{"formula": "Al3AsSb2", "sg": "Imm2", "xc": "PBE", "remark": "doubtful", "volume of the conventional unit cell [Å³]": 334.4, "number of formula units Z": 2}
{"formula": "monoclinic aluminum phosphate", "sg": "No. 4", "xc": "r2SCAN", "unit cell volume (Z = 2) [Å³]": 184.0}
{"formula": "tetragonal GaNa2LuS4", "sg": "No. 82", "xc": "PBEsol", "conventional cell volume (16 atoms) [Å³]": 405.8}
{"formula": "monoclinic HfFeSr2O6", "sg": "No. 12", "xc": "r2SCAN+rVV10", "volume of the conventional unit cell [Å³]": 247.4, "number of atoms in the cell": 20}
{"formula": "Mg3BN3", "sg": "P63/mmc", "xc": "HSE06", "volume of the unit cell (14 atoms) [Å³]": 173.2}
{"formula": "monoclinic MoTa2S6", "sg": "No. 8", "xc": "r2SCAN+rVV10", "conventional cell volume [Å³]": 341.8, "number of formula units Z": 2}
{"formula": "cubic Ni3CoS4", "sg": "No. 215", "xc": "PBEsol", "conventional cell volume [Å³]": 126.2, "number of formula units Z": 1, "volume per atom [Å³]": 15.78}
{"formula": "cubic Sr4TeO3", "sg": "No. 221", "xc": "PBEsol", "volume of the conventional unit cell (Z = 1) [Å³]": 185.8}
{"formula": "trigonal Pt3Co2", "sg": "No. 164", "xc": "r2SCAN", "unit cell volume [Å³]": 69.45, "number of formula units Z": 1}
{"formula": "orthorhombic MoCu3AsSe3", "sg": "No. 44", "xc": "r2SCAN", "volume of the unit cell [Å³]": 696.0, "number of atoms in the cell": 32}
{"formula": "orthorhombic Ca2BiO6As", "sg": "No. 36", "xc": "r2SCAN+rVV10", "unit-cell volume [Å³]": 577.2, "number of formula units Z": 4}
{"formula": "orthorhombic AlAu", "sg": "No. 62", "xc": "PBEsol", "cell volume [Å³]": 136.1, "number of formula units Z": 4}
{"formula": "hexagonal MnCo", "sg": "No. 187", "xc": "PBE", "remark": "doubtful", "cell volume V [Å³]": 20.80, "number of formula units Z": 1}
{"formula": "hexagonal AuPd2Y3Mg3", "sg": "No. 189", "xc": "PET-MAD-S 1.6 (machine-learned potential)", "volume of the unit cell (9 atoms) [Å³]": 198.9}
{"formula": "tetragonal Mg2Be2SeTe3", "sg": "No. 115", "xc": "MACE-MPA-0+D3(BJ) (machine-learned potential)", "unit cell volume [Å³]": 203.7, "number of atoms in the cell": 8, "volume per atom [Å³]": 25.47}
{"formula": "monoclinic WMgYLiO6", "sg": "No. 4", "xc": "r2SCAN", "unit-cell volume (Z = 2) [Å³]": 223.0}
{"formula": "BaErAgS3", "sg": "C2/m", "xc": "r2SCAN", "volume of the unit cell [Å³]": 586.1, "number of atoms in the cell": 24}
{"formula": "Al5GaP6", "sg": "P31m", "xc": "PBEsol", "cell volume V [Å³]": 245.0, "number of formula units Z": 1, "volume per atom [Å³]": 20.41}
{"formula": "orthorhombic SnPdAg", "sg": "No. 44", "xc": "PBEsol", "volume of the unit cell [Å³]": 105.8, "number of atoms in the cell": 6}
{"formula": "orthorhombic In2ZnCu3Hf3Mg3", "sg": "No. 44", "xc": "PET-MAD-S 1.6 (machine-learned potential)", "unit cell volume (Z = 2) [Å³]": 424.8, "volume per atom [Å³]": 17.70}
{"formula": "trigonal Mo6Ta2W", "sg": "No. 162", "xc": "HSE12s+SOC", "unit cell volume (Z = 1) [Å³]": 143.1}
{"formula": "tetragonal AlInCu2Se4", "sg": "No. 121", "xc": "PBE0", "conventional cell volume [Å³]": 372.1, "number of formula units Z": 2, "volume per atom [Å³]": 23.26}
{"formula": "Mn5Ti3O12", "sg": "P1", "xc": "r2SCAN+U", "volume of the conventional unit cell [Å³]": 215.2, "number of formula units Z": 1}
{"formula": "triclinic Au2Cs2Cl5", "sg": "No. 2", "xc": "rev-vdW-DF2", "volume of the conventional unit cell [Å³]": 291.2, "number of formula units Z": 1}
{"formula": "rhombohedral scandium zirconate", "sg": "No. 146", "xc": "r2SCAN", "volume of the conventional unit cell (hexagonal axes) [Å³]": 664.1, "number of formula units Z": 3}
{"formula": "rhombohedral Zn3BeSTe3", "sg": "No. 160", "xc": "PET-OMat-S (machine-learned potential)", "unit-cell volume (hexagonal axes) [Å³]": 607.4, "number of atoms in the cell": 24}
{"formula": "orthorhombic NiNa2Br4", "sg": "No. 65", "xc": "r2SCAN+rVV10", "unit cell volume (14 atoms) [Å³]": 373.1}
{"formula": "MgPdO3", "sg": "P6322", "xc": "PBEsol", "volume of the unit cell (10 atoms) [Å³]": 111.4, "volume per atom [Å³]": 11.14}
{"formula": "orthorhombic AlAg2Sr2", "sg": "No. 71", "xc": "HSE12s", "unit-cell volume [Å³]": 280.8, "number of atoms in the cell": 10}
{"formula": "SrPtCuZn", "sg": "R3m", "xc": "vdW-DF3-opt2", "volume of the unit cell (hexagonal axes) [Å³]": 251.9, "number of atoms in the cell": 12, "volume per atom [Å³]": 20.99}
{"formula": "hexagonal PdLaSb", "sg": "No. 194", "xc": "r2SCAN", "volume of the conventional unit cell (6 atoms) [Å³]": 153.4}
{"formula": "monoclinic ZrHf3O8", "sg": "No. 12", "xc": "PET-OMat-S+D3(BJ) (machine-learned potential)", "volume of the conventional unit cell [Å³]": 302.9, "number of formula units Z": 2, "volume per atom [Å³]": 12.62}